Simulation summary

r2SCAN run on SnGeSi (space group P-3m1), +3.6% shear strain between [11-20] and [1-100] finished: lowest optical phonon frequency at Γ (imaginary shown as negative) = 43.50 cm^-1
PBEsol with spin–orbit coupling run on Bi2Ni (space group C2/m, #12) finished: ρ(300 K) = 47.0 μΩ-cm
HSE06 run on Sn3Sr2BaO9 (space group C2, #5) finished: calculated smallest direct band-gap energy Eg,dir = 3.23 eV, calculated Eg^SOC = 3.18 eV, calculated smallest direct gap including spin–orbit coupling (SOC) = 3.23 eV
r2SCAN run on orthorhombic MgGeN2 (space group Pna21), at 600 K finished: size of cubic forces relative to harmonic forces in per cent for classical thermal motion = 19, 100 × τ_4ph⁻¹/τ_total⁻¹ for heat-carrying modes = 5, percentage of κ_lat carried by phonon coherences = 2
r2SCAN run on Rh2Co3Ca2B4 (space group Fmmm, #69) finished: unscreened free-electron (Drude) plasma energy = 3.09 eV, smallest eigenvalue of the unscreened plasma frequency tensor = 2.67 eV, lowest plasmon energy = 16.76 eV, −ε′/ε″ (633 nm) = 0.07, fraction of incident sunlight absorbed by an opaque specimen = 46 %, visible light transmission (VLT) through a 10 nm film = 26 %
r2SCAN run on Ga4Cu2Sr3 (space group C2/m, #12) finished: formation enthalpy = -0.39 eV/atom
r2SCAN run on Sn3Ga2Sr2 (space group Cmcm, #63) finished: volume-normalised absorption cross-section of a small spherical particle in water over 400–700 nm = 16 μm²/μm³, volume-normalised absorption cross-section of a small spherical particle in water over 700–1350 nm = 5.5 μm²/μm³
optB88-vdW run on Pb2PtCaO6 (space group Cmmm, #65) finished: lowest optical phonon frequency at Γ (imaginary shown as negative) = 60.52 cm^-1
HSE06 with spin–orbit coupling run on K2NiF4-type Ca2SiO4 (space group I4/mmm), electrons finished: peak relaxation-time-normalized power factor at 300 K = 3.2 ×10¹⁰ W/(m K² s), peak relaxation-time-normalized power factor at 600 K = 8.9 ×10¹⁰ W/(m K² s), peak relaxation-time-normalized power factor at 900 K = 16 ×10¹⁰ W/(m K² s)
r2SCAN with HSE06 band edges run on Au2O3 (space group Fdd2, #43), substitutional nitrogen on the oxygen site (N_O), 16b position, fractional coordinates 0.02, 0.33, 0.13, equilibrated with the material's decomposition products finished: E_f(q = 0, EF = E_VBM) = 3.39 eV, E_f(q = -1, EF = E_VBM) = 5.33 eV
r2SCAN run on Ni7Tb3B2 (space group P6_3/mmc, #194) finished: volume-normalised absorption cross-section of a small spherical particle in water over 400–700 nm = 15 μm²/μm³, volume-normalised absorption cross-section of a small spherical particle in water over 700–1350 nm = 4.2 μm²/μm³
r2SCAN run on Zn2Tm (space group Imma, #74) finished: percent a-axis strain at 1% volumetric strain = 0.29, Δb/b (%) per 1% ΔV/V = 0.38, percent change in lattice parameter c per 1% change in volume = 0.33
r2SCAN run on H-LaBO3 (space group P2_1/m, #11), 300 K finished: cutoff frequency for 50% of the phonon heat transport = 59 cm^-1, cutoff frequency for 90% of the phonon heat transport = 235 cm^-1
r2SCAN run on Sc3SiSe2 (space group C2/c, #15) finished: phonon cutoff energy = 44 meV
r2SCAN run on ZrGe (space group Cmcm, #63), -1.5% isotropic strain within the (001) plane (remark: without LO-TO splitting) finished: highest-frequency Γ mode without LO–TO splitting = 255 cm^-1
r2SCAN run on RuMnCr (space group Imma, #74) finished: volume-normalised absorption cross-section of a small spherical particle in water over 400–700 nm = 8.2 μm²/μm³, volume-normalised absorption cross-section of a small spherical particle in water over 700–1350 nm = 2.6 μm²/μm³
r2SCAN run on InAu4Hf (space group C2/m, #12) finished: C44 = 60.2 GPa, C55 = 38.9 GPa, C66 = 57.3 GPa, C15 = 13.8 GPa, C25 = -5.5 GPa, C35 = 20.7 GPa
r2SCAN run on Ga6Co6La (space group Immm, #71) finished: plasma frequency = 3.62 eV, RMS Fermi velocity = 4.12 ×10⁵ m/s, ρλ = 17.8 ×10⁻¹⁶ Ω m², smallest intraband plasma frequency = 2.91 eV, maximum plasma frequency = 4.30 eV, electrical resistivity times electron mean free path (ρ·λ) for transport along the best axis = 12.5 ×10⁻¹⁶ Ω m²
r2SCAN run on ZnRh2Ru3Si4 (space group C2/m, #12) finished: average volume per atom = 12.6 Å^3/atom
B1WC run on ScGe2BiTe5 (space group P3m1), -3% biaxial strain in the (0001) plane, other dimensions held finished: calculated direct gap Eg,dir = 1.114 eV
r2SCAN run on InZnIr2Co2Ti2 (space group P-4m2, #115) finished: mean Bader basin volume V_Bader of Ti = 9.2 Å3, mean Bader basin volume V_Bader of Co = 13.2 Å3, mean Bader basin volume V_Bader of Ir = 21.5 Å3, mean Bader basin volume V_Bader of Zn = 11.2 Å3, mean Bader basin volume V_Bader of In = 14.6 Å3
r2SCAN run on ZrHfY2As4 (space group P2/m, #10) finished: C44 = 88.0 GPa, C55 = 87.7 GPa, C66 = 66.9 GPa, C15 = -30.1 GPa, C25 = 29.9 GPa, C35 = -0.2 GPa
r2SCAN+rVV10 run on hexagonal TaB2(0001) on top of tetragonal ZnSnP2(110) finished: shortest distance across the interface = 2.44 Å, interfacial dipole shift = 0.07 eV
r2SCAN run on Ti5HfN6 (space group P4/mmm, #123), substitutional carbon on the nitrogen site (C_N) (site 3 of 4), site fraction 1/24 finished: cell length a = 3.041 Å, lattice constant c = 12.90 Å, average distance from the dopant site to its 6 nearest neighbors = 2.119 Å, volumetric strain based on volume per atom = 0.221 %